First-principles data

With r²SCAN, we obtain for KVW3O12 [R3, no. 146] a volume of the unit cell (hexagonal axes, 51 atoms) of 799.7 Å³.